- BaCa(HPO₄)₂ [P2₁/c, no. 14], 300 K: r²SCAN frequency below which phonons contribute 50% of κL in 100 nm grains 48 cm⁻¹, frequency below which phonons contribute 90% of κL in 100 nm grains 272 cm⁻¹
- Se2S [P21], at 300 K: r2SCAN+rVV10 frequency below which phonons contribute 50% of κL in 100 nm grains 49 cm⁻¹, frequency below which phonons contribute 90% of κL in 100 nm grains 103 cm⁻¹
- AgSiBO₄ [I4̄, no. 82], 300 K: r²SCAN frequency below which phonons contribute 50% of κL in 100 nm grains 164 cm⁻¹, frequency below which phonons contribute 90% of κL in 100 nm grains 392 cm⁻¹
- CdSnSbAs [Cc, no. 9], 300 K: r2SCAN+rVV10 frequency below which phonons contribute 50% of κL in 100 nm grains 41 cm⁻¹, frequency below which phonons contribute 90% of κL in 100 nm grains 98 cm⁻¹
- BiOF (bismuth oxyfluoride) [Pnma, no. 62], 300 K: r2SCAN+rVV10 frequency below which phonons contribute 50% of κL in 100 nm grains 64 cm⁻¹, frequency below which phonons contribute 90% of κL in 100 nm grains 345 cm⁻¹
- monazite-type strontium chromate, 300 K: r²SCAN frequency below which phonons contribute 50% of κL in 100 nm grains 53 cm⁻¹, frequency below which phonons contribute 90% of κL in 100 nm grains 171 cm⁻¹
- FePt2O6 [P-31m], at 300 K: r²SCAN frequency below which phonons contribute 50% of κL in 100 nm grains 104 cm⁻¹, frequency below which phonons contribute 90% of κL in 100 nm grains 317 cm⁻¹
- Gd₃AlO₆ [Cmc2₁, no. 36], 300 K: r²SCAN frequency below which phonons contribute 50% of κL in 100 nm grains 65 cm⁻¹, frequency below which phonons contribute 90% of κL in 100 nm grains 291 cm⁻¹
- ZnInGaTeSe3 [P1], at 300 K: r2SCAN+rVV10 frequency below which phonons contribute 50% of κL in 100 nm grains 42 cm⁻¹, frequency below which phonons contribute 90% of κL in 100 nm grains 75 cm⁻¹
- Na₂MnSiO₄ (sodium manganese silicate) [Pc, no. 7], 600 K: r2SCAN+U frequency below which phonons contribute 50% of κL in 100 nm grains 63 cm⁻¹, frequency below which phonons contribute 90% of κL in 100 nm grains 154 cm⁻¹
- MgSeO₃·2H₂O [P2₁/c, no. 14], 300 K: r²SCAN frequency below which phonons contribute 50% of κL in 100 nm grains 65 cm⁻¹, frequency below which phonons contribute 90% of κL in 100 nm grains 159 cm⁻¹
- CoZrSbO₆ [P4₂nm, no. 102], 600 K: r2SCAN+U frequency below which phonons contribute 50% of κL in 100 nm grains 92 cm⁻¹, frequency below which phonons contribute 90% of κL in 100 nm grains 285 cm⁻¹
- defect chalcopyrite cobalt thiogallate, 600 K: r²SCAN frequency below which phonons contribute 50% of κL in 100 nm grains 65 cm⁻¹, frequency below which phonons contribute 90% of κL in 100 nm grains 117 cm⁻¹
- spinel Er₂MgSe₄, 300 K: r2SCAN+rVV10 frequency below which phonons contribute 50% of κL in 100 nm grains 44 cm⁻¹, frequency below which phonons contribute 90% of κL in 100 nm grains 118 cm⁻¹
- Tb₂O₂S (terbium oxysulfide) [P3̄m1, no. 164], 300 K: r²SCAN frequency below which phonons contribute 50% of κL in 100 nm grains 92 cm⁻¹, frequency below which phonons contribute 90% of κL in 100 nm grains 183 cm⁻¹
- KSnAsS₅ [Pbam, no. 55], 300 K: r2SCAN+rVV10 frequency below which phonons contribute 50% of κL in 100 nm grains 30 cm⁻¹, frequency below which phonons contribute 90% of κL in 100 nm grains 224 cm⁻¹
- Ca₂MnInO₅ [P2₁, no. 4], 300 K: r2SCAN+U frequency below which phonons contribute 50% of κL in 100 nm grains 90 cm⁻¹, frequency below which phonons contribute 90% of κL in 100 nm grains 315 cm⁻¹
- MgGa2SnN4 [I-42m], at 300 K: r²SCAN frequency below which phonons contribute 50% of κL in 100 nm grains 114 cm⁻¹, frequency below which phonons contribute 90% of κL in 100 nm grains 224 cm⁻¹
- ZnSeO3 [P21/c], at 300 K: r²SCAN frequency below which phonons contribute 50% of κL in 100 nm grains 52 cm⁻¹, frequency below which phonons contribute 90% of κL in 100 nm grains 187 cm⁻¹
- CaZrSi₂O₇ [C2, no. 5], 300 K: r²SCAN frequency below which phonons contribute 50% of κL in 100 nm grains 124 cm⁻¹, frequency below which phonons contribute 90% of κL in 100 nm grains 403 cm⁻¹
- NiSb₂F₁₂ (nickel(II) hexafluoroantimonate) [P1̄, no. 2], 300 K: r2SCAN+U+rVV10 frequency below which phonons contribute 50% of κL in 100 nm grains 53 cm⁻¹, frequency below which phonons contribute 90% of κL in 100 nm grains 220 cm⁻¹
- Zn3BeS4 [R3m], at 600 K: r²SCAN frequency below which phonons contribute 50% of κL in 100 nm grains 74 cm⁻¹, frequency below which phonons contribute 90% of κL in 100 nm grains 157 cm⁻¹
- Sr₃GaN₃ [P6₃/m, no. 176], 300 K: r²SCAN frequency below which phonons contribute 50% of κL in 100 nm grains 69 cm⁻¹, frequency below which phonons contribute 90% of κL in 100 nm grains 147 cm⁻¹
- MgSnTeO6 [P-31c], at 300 K: r²SCAN frequency below which phonons contribute 50% of κL in 100 nm grains 117 cm⁻¹, frequency below which phonons contribute 90% of κL in 100 nm grains 262 cm⁻¹